{"compound": "La3InTe6", "space_group": "Cmc21", "method": "r2SCAN+rVV10", "cell volume V [Å³]": 1464, "number of formula units Z": 4}